DFT results

Formula	Space group	Theory	Result
La4FeSn	P-1	DFT-r2SCAN	minimum Fe–Fe interatomic distance 2.47 Å; La–Fe nearest-neighbor distance 2.92 Å; La–Sn nearest-neighbor distance 3.27 Å
Br6 Cs1 Cu2 Li2	C2/m	r²SCAN+U+rVV10	Cu–Br nearest-neighbor distance 2.40 Å; Li–Br nearest-neighbor distance 2.54 Å; Cs–Br nearest-neighbor distance 3.57 Å
Cs2SrPaSe4	P2/m	r²SCAN+rVV10	Pa–Se nearest-neighbor distance 2.85 Å; Sr–Se nearest-neighbor distance 3.09 Å; Cs–Se nearest-neighbor distance 3.52 Å
CaMnSi2O6	C2/c	r²SCAN+U	Si–O nearest-neighbor distance 1.59 Å; Mn–O nearest-neighbor distance 2.12 Å; Ca–O nearest-neighbor distance 2.32 Å